Simulation summary

r²SCAN+U run on Ba5Mo2Tc2O15 (P-3m1) finished: net moment per formula unit = 0.00 μB
DFT-r2SCAN run on Hf2CoAl3 (P6_3/mmc) finished: net moment per formula unit = 1.71 μB
DFT-r2SCAN run on FePt5 (Cmmm) finished: net moment per formula unit = 5.25 μB
HSE12 run on Cr2PtCu (P4/mmm) finished: net moment per formula unit = 0.00 μB
B1WC run on chromium(II) iodide (CrI2) (Cmc2_1) (remark: other calculations of this phase find no net moment) finished: net moment per formula unit = 4.00 μB
DFT-r2SCAN run on CrVO4-type TiPO4 (Cmcm) finished: net moment per formula unit = 0.00 μB
DFT-r2SCAN run on La3Co4Si2B2Br (Amm2) (remark: the magnetic order is undecided) finished: net moment per formula unit = 0.02 μB
r²SCAN+rVV10 run on Hf2Ge2TeSe (P4mm) finished: net moment per formula unit = 0.00 μB
DFT-r2SCAN run on Ti9C7 (P-31m) finished: net moment per formula unit = 0.00 μB
DFT-r2SCAN run on La6Pt4Sn3 (I4/mcm) finished: net moment per formula unit = 0.00 μB
r²SCAN+rVV10 run on Ca2BN2(N3) (R-3m) finished: net moment per formula unit = 0.00 μB
r²SCAN+rVV10 run on phosgenite (lead chlorocarbonate) finished: net moment per formula unit = 0.00 μB